When Au2RhTi (space group P4/nmm) is calculated with r²SCAN, the states at the Fermi level per eV per atom of its element (Ti 3d) is 1.27, the states at the Fermi level per eV per atom of its element (Rh 4d) is 0.35 and the states at the Fermi level per eV per atom of its element (Au 5d) is 0.12.